When the Mössbauer signal from 193Ir nuclei in InIr₂Ba₂ in Immm is calculated with r2SCAN, the Ir Mössbauer isomer shift with respect to iridium metal is 1.40 mm/s. When electron transport in Al₂SrSiO₃N₂ in P2₁2₁2₁ is calculated with HSE06 + SOC, the Seebeck coefficient S at T = 300 K and doping concentration 1e+18 cm⁻³ is -373 uV/K, the Seebeck coefficient S at T = 300 K and doping concentration 1e+19 cm⁻³ is -185 uV/K and the Seebeck coefficient S at T = 300 K and doping concentration 1e+20 cm⁻³ is -54 uV/K. When tetragonal Ta₅Si₃(110) on α-AlAsO₄(101̄2), fit 2 is calculated with r2SCAN+rVV10, the shortest interatomic distance across the interface is 1.91 Å. When benzene I (C₆H₆) is calculated with r2SCAN+rVV10, the energy spacing of the two uppermost valence bands is 0.00 eV. We ran LDA on GaAlAu₂SSe₃ in P1 and found that its calculated minimum direct energy gap is 1.246 eV. We ran r2SCAN+rVV10 on Cu₃AsP in P4/nmm and found that its net magnetization is 0.0 μ_B/atom. When Al on Zn's site in ZnAlSbTe in R3m is calculated with HSE06, the ε(+/-) − Ev is 1.85 eV and the Ec − ε(+/-) is 0.20 eV. We ran PBEsol on ZrHfN₂O in I4mm and found that its volume per atom is 17 Å^3/atom.